{"compound": "α-ThSi2-type LaSi2", "method": "MS2", "unit cell volume [Å³]": 255.1, "number of formula units Z": 4}